First-principles data

Task: estimate the r²SCAN result for Zr2Ru3Ga9 [Cmcm].
Answer: formation enthalpy -0.51 eV per atom

Q: What does r2SCAN+U give for monoclinic LiCr2P3O10 [#11]?
A: The calculated smallest direct gap is 2.24 eV.

Q: What does r²SCAN give for SrBi6V4O20 [P-1]?
A: The electron Fröhlich parameter αe is 5.22, the electron polaron binding energy is 255 meV, the hole Fröhlich coupling constant is 6.46 and the mean energy of the longitudinal polar phonons is 45 meV.

Q: What does PET-OMat-S (machine-learned potential) give for the Hf_Mo defect in 2H-molybdenum ditelluride [#194] (1 of 8 replaced) (remark: doubtful: it includes the strain energy of another functional's geometry)?
A: The ΔE_sub is -0.67 eV.

Q: What does r²SCAN give for monoclinic BaAu(SeO3)2 [#15]?
A: The 44 component of the elastic stiffness tensor in Voigt notation is 21.9 GPa, the 55 component of the elastic stiffness tensor in Voigt notation is 12.8 GPa, the 66 component of the elastic stiffness tensor in Voigt notation is 6.3 GPa, the 15 component of the elastic stiffness tensor in Voigt notation is -1.2 GPa, the 25 component of the elastic stiffness tensor in Voigt notation is -6.2 GPa and the 35 component of the elastic stiffness tensor in Voigt notation is -5.8 GPa.

Task: estimate the GGA-PBEsol result for a neutral Al-on-Mo antisite (next to 9 Al and 3 Pt) in Mo2PtAl9 [R3] (48-atom cell, from the pure elements).
Answer: ΔEf -0.70 eV

Task: estimate the r²SCAN result for monoclinic Pt3Si (calculated at 600 K) (remark: metallic, and in good metals electrons carry most of the heat; by r2SCAN, their part is 26 W/(m K) at 300 K; the lattice part leaves out scattering by electrons, so may be too high).
Answer: lattice thermal conductivity along the a axis 1.8 W/mK, lattice contribution to the b-axis thermal conductivity 1.1 W/mK and lattice thermal conductivity κl in the c direction 1.6 W/mK

Task: estimate the r²SCAN result for rhombohedral AuVF6 [#148] (+3% axial strain in the [0001] direction).
Answer: V/N 13.8 Å3/atom